{"compound": "Co1 Ir1 Mo2", "space_group": "P4/mmm", "method": "MACE-MPA-0 (machine-learned potential)", "lowest optical phonon at the zone centre (negative if imaginary) [cm⁻¹]": 111.9}
{"compound": "Sc2Ge2O7", "space_group": "P21/c", "method": "hybrid DFT (HSE06)", "calculated least direct gap [eV]": 5.77}
{"compound": "B4 Fe1 Zr1", "space_group": "Cmmm", "method": "r2SCAN + spin-orbit coupling", "magnetic anisotropy constant [MJ/m³]": 0.29, "magnetic anisotropy energy [meV per magnetic atom]": 0.096}
{"compound": "Y2ScPd5Al2", "space_group": "P4/mbm", "method": "DFT (r2SCAN)", "electrons per atom (filled shells, Y 4d)": 2.0, "band centre from the Fermi level (filled shells, Y 4d) [eV]": -2.59, "electrons per atom (filled shells, Sc 3d)": 1.6, "band centre from the Fermi level (filled shells, Sc 3d) [eV]": -2.03, "electrons per atom (filled shells, Pd 4d)": 9.3, "band centre from the Fermi level (filled shells, Pd 4d) [eV]": -3.57}
{"compound": "Ba5Hf2N6", "space_group": "P-1", "method": "DFT (r2SCAN)", "volume [Å³ per atom]": 22}
{"compound": "B2 Ca1 La1 Ni2 Pt6", "space_group": "Cmmm", "method": "DFT (r2SCAN)", "electrons per atom (filled shells, Pt 5d)": 8.9, "band centre from the Fermi level (filled shells, Pt 5d) [eV]": -4.04, "electrons per atom (filled shells, B 2p)": 2.6, "band centre from the Fermi level (filled shells, B 2p) [eV]": -5.44}
{"compound": "Ba1 La2 Mn1 O6", "space_group": "Cmcm", "method": "r2SCAN+U", "energy above competing phases [meV/atom]": 45}
{"compound": "Ba1 N2 Sn1", "space_group": "I-42d", "method": "DFT (PBEsol)", "lowest optical phonon at the zone centre (negative if imaginary) [cm⁻¹]": 97.27, "mean electronic relative permittivity": 6.996, "long-wavelength refractive index (mean over directions)": 2.645}
{"compound": "Ba2 Pd3 Rh1 Sn4", "space_group": "P-4m2", "method": "DFT (r2SCAN)", "resistivity times mean free path along worst axis [×10⁻¹⁶ Ω m²]": 40.1}
{"compound": "Nb3Au2TlC2", "space_group": "P3m1", "method": "r2SCAN+rVV10", "energy of formation [eV per atom]": -0.4}
{"compound": "Ge2 Ho1 Rh1", "space_group": "Immm", "method": "DFT (r2SCAN)", "phonon energy below which half of the resistivity at 77 K lies [meV]": 10}
{"compound": "cubic ZnS(100) grown on Ge2ON2(110)", "method": "r2SCAN+rVV10", "work of separation [J/m²]": 1.93, "shortest distance across [Å]": 1.95, "interface dipole [eV]": -0.541}